Calculated properties

monoclinic Ca6 Ge2 S5 Se3 [Pm] by a calculation of effective masses (r2SCAN on HSE06's structure, without spin-orbit coupling) -> ⟨mh*⟩ 0.35 mₑ, electron effective mass for density of states calculations 1.28 mₑ, minimum directional electron effective mass 0.21 mₑ, splitting between the lowest and next conduction bands at the conduction band minimum 0.44 eV, hole DOS mass 0.95 mₑ, hole effective mass in the lightest direction 0.20 mₑ
beta-barium fluorozirconate by r²SCAN -> mass density 4.74 g/cm³, signed distance to the hull of all other phases (positive above) 9 meV atom⁻¹, energy of cohesion 5.79 eV atom⁻¹
rhombohedral ordered Hf0.5Zr0.5N [R3m] by PET-OMat-S (machine-learned potential) -> atomic volume 15 Å3/atom
hexagonal Co3 Fe2 Y1 [P6/mmm], transition: Curie by PBE force theorem, mean field -> Curie temperature TC in the mean-field approximation (force theorem) 1781 K